DFT results

| Formula | Symmetry | System | Theory | Remark | Result |
|---|---|---|---|---|---|
| thallium calcium manganese chloride (TlCaMnCl₆) | P3̄, No. 147 | - | r2SCAN+U+rVV10 | - | first-neighbor distance r(Mn–Cl) 2.41 Å; first-neighbor distance r(Tl–Cl) 2.64 Å; first-neighbor distance r(Ca–Cl) 2.65 Å |
| VGa3 | I4/mmm | - | r2SCAN | - | percentage of solar radiation absorbed by an opaque slab 47 %; daylight transmittance of a 10 nm film 15 %; width of the hyperbolic region 0.00 eV; mean imaginary part of the interband dielectric function from 800 to 2500 nm 17 |
| Sc₆Fe₂Bi intermetallic | Immm, No. 71 | - | r2SCAN | - | mean Bader charge on scandium atoms 1.10 e; mean Bader charge on iron atoms -2.27 e; mean Bader charge on bismuth atoms -2.06 e |
| calcium vanadium platinum silicide (Ca₂VPt₃Si₄) | P4̄m2, No. 115 | - | r2SCAN | - | mean Bader charge on calcium atoms 1.42 e; mean Bader charge on vanadium atoms 0.91 e; mean Bader charge on platinum atoms -1.93 e; mean Bader charge on silicon atoms 0.51 e |
| amorphous Sn66Ga34 oxide | - | - | r2SCAN+rVV10 | a learned potential made the glass | minimum thermal conductivity at 300 K (Cahill-Pohl model) 0.99 W/m-K; κ_min (Cahill-Pohl, high-T limit) 1.1 W/m-K; longitudinal speed of sound 5.30 km s⁻¹; transverse sound speed cT 2.77 km s⁻¹ |
| scandium copper carbide (Sc₃CuC₂) | P6₃/mmc, No. 194 | - | r2SCAN | - | zz component of the Cu electric-field-gradient tensor in its principal axis system 3.69 ×10²¹ V/m²; EFG asymmetry (Cu) 0.00; magnitude of CQ(Cu) 19.7 MHz; max. NQR freq. (Cu) 9.83 MHz; zz component of the C electric-field-gradient tensor in its principal axis system 0.91 ×10²¹ V/m²; EFG asymmetry (C) 0.00 |
| calcium cobalt palladium germanide (CaCoPdGe₂) | I4̄m2, No. 119 | (100)-oriented surface, thickness t = 8.1 Å | PBEsol | - | work function φ 3.97 eV |
| TiNbMn intermetallic | I4mm, No. 107 | - | r2SCAN | - | average volume of titanium atoms by Bader partitioning 11.1 Å^3; average volume of niobium atoms by Bader partitioning 17.7 Å^3; average volume of manganese atoms by Bader partitioning 15.9 Å^3 |
| ScZrTiRu₃ intermetallic | P4mm, No. 99 | partner: MgO(001) | r2SCAN+rVV10 | - | work of adhesion to the MgO(001) surface from r2SCAN with the rVV10 van der Waals correction 2.55 J/m² |
| SrBiBS₄ | C2/m, No. 12 | - | r2SCAN+rVV10 | - | formation energy per atom -1.06 eV/atom |
| Mg₂TeS | R3m, No. 160 | T/K = 300 | r2SCAN+rVV10 | - | median mean free path of heat carriers 56 nm; median heat-carrier speed 2.3 km s⁻¹; κ-weighted median phonon relaxation time 28 ps |
| Zn4Al2SbAsSe4 | C2 | - | r2SCAN | - | magnetic moment per atom 0.00 Bohr magnetons per atom |
| iridium indium antimonide (IrInSb) | F4̄3m, No. 216 | - | r2SCAN | - | optical reflectivity R at 450 nm 42 %; optical reflectivity R at 550 nm 46 %; optical reflectivity R at 633 nm 49 %; optical reflectivity R at 650 nm 50 % |
| Fe₅Ga₃ intermetallic | Cmmm, No. 65 | - | PBEsol | - | average current spin polarisation with electron–phonon scattering alone 76 %; highest spin polarisation of the phonon-limited conductivity along any direction 80 %; abs(mean current spin polarization), e–ph scattering only 76 %; phonon contribution to the resistivity at T = 300 K along the best-conducting axis 22.50 μΩ cm |
| Ir2ZnGe | Fm-3m | on the lattice of Ni2ZnGe | rSCAN | - | density of states N(E) averaged over approximately EF ± 0.2 eV 0.344 states/eV per atom; average vF 4.391 10⁵ m/s |
| CsSc(SeO₃)₂ | Pnma, No. 62 | - | B3LYP | it relaxed far from the starting structure | formation energy per atom -1.85 eV/atom |
| ScGa7N8 | Cm | Ga on N's site, site 2a at 0.69 0 0.0 | r2SCAN with HSE06 band edges | further charges may be stable | charge-state transition level (+/0) referenced to the VBM 1.92 eV; charge-state transition level (+/0) under the CBM 1.46 eV; charge-state transition level (0/-) referenced to the VBM 2.59 eV; charge-state transition level (0/-) under the CBM 0.79 eV |
| TaSi2 | P3212 | Be substituting for Si, 1 in 18 | HISS | - | density of states N(E) averaged over approximately EF ± 0.4 eV 0.217 states/eV per atom |
| Ni₆RhZn intermetallic | P4/mmm, No. 123 | - | r2SCAN | - | per-atom electron population of the occupied Ni(3d) states 8.8; occupied Ni 3d band center relative to the Fermi level -2.19 eV; per-atom electron population of the occupied Rh(4d) states 8.4; occupied Rh 4d band center relative to the Fermi level -3.31 eV; per-atom electron population of the occupied Zn(3d) states 10; occupied Zn 3d band center relative to the Fermi level -7.43 eV |
| Ga₁₆Sb₂₅Te₅₃Se₆ glass (at.%) | - | - | r2SCAN+rVV10 | a learned potential made the glass | gravimetric density 5.590 g/cm³; Young's modulus (Y) 22.475 GPa; average coordination number 2.823; average bond length 2.764 Å; formation energy -0.143 eV/atom |
| interface between MoAl₅ and ZnTe(110) | - | - | r2SCAN | - | interface energy 1.17 J/m² |
| Hf2Mn3Ga | P63/mmc | - | r2SCAN | - | per-atom electron population of the occupied Ga(4p) states 2.9; occupied Ga 4p band center relative to the Fermi level -2.95 eV |
| zinc sulfide (ZnS) | P3m1, No. 156 | vacancy on the S sublattice, Wyckoff 1a (0, 0, 0.34), at the chemical potential limit that most favors the defect | r2SCAN with HSE06 band edges | further charges may be stable | defect formation energy at the valence band maximum (q = +2) -1.23 eV; defect formation energy at the valence band maximum (q = +1) 0.83 eV; defect formation energy at the valence band maximum (q = 0) 2.00 eV; defect formation energy at the valence band maximum (q = -1) 4.99 eV; defect formation energy at the valence band maximum (q = -2) 7.97 eV |
| FeCo₇ intermetallic | Fmmm, No. 69 | - | MEAM (force field) | - | lowest Γ-point phonon frequency excluding acoustic modes (imaginary reported as negative) 117.1 cm^-1 |
| CaAs₂O₆ | P3̄1m, No. 162 | - | r2SCAN+rVV10 | - | formation energy per atom -2.00 eV/atom |
| K2(SH)I | P21/m | - | r2SCAN+rVV10 | - | electron m* at 6° relative to [101̄] 0.37 mₑ; electron mass parallel to the b-axis 0.38 mₑ; electron m* at 11° relative to [101] 0.39 mₑ |
| ZrNb₂Ga₄ intermetallic | I4/mmm, No. 139 | - | r2SCAN | - | abs. cross section per particle volume (small sphere in water, 400–700 nm) 12 μm²/μm³; abs. cross section per particle volume (small sphere in water, 700–1350 nm) 4.7 μm²/μm³ |
| Ce₆B₂C₃Br₃ | P2/m, No. 10 | - | r2SCAN | - | Fermi-level DOS projected onto Ce 5d orbitals (per eV per Ce atom) 0.38; Fermi-level DOS projected onto Ce 4f orbitals (per eV per Ce atom) 0.55; Fermi-level DOS projected onto B 2p orbitals (per eV per B atom) 0.16; Fermi-level DOS projected onto C 2p orbitals (per eV per C atom) 0.054; Fermi-level DOS projected onto Br 4p orbitals (per eV per Br atom) 0.019 |
| holmium indium germanide (Ho₂InGe₂) | P4/mbm, No. 127 | - | r2SCAN | - | abs. cross section per particle volume (small sphere in water, 400–700 nm) 12 μm²/μm³; abs. cross section per particle volume (small sphere in water, 700–1350 nm) 4.5 μm²/μm³ |
| scrutinyite (lead dioxide) | - | -1% [100] uniaxial strain | r2SCAN | - | lowest Γ-point phonon frequency excluding acoustic modes (imaginary reported as negative) 82.94 cm^-1 |
| NaMg2NpO6 | R3 | - | r2SCAN | - | first-neighbor distance r(Np–O) 2.00 Å; first-neighbor distance r(Mg–O) 2.04 Å; first-neighbor distance r(Na–O) 2.27 Å |
| Ti₂Pd₂Cu₂InAl | P4̄m2, No. 115 | - | BEEF-vdW | - | formation energy per atom -0.42 eV/atom |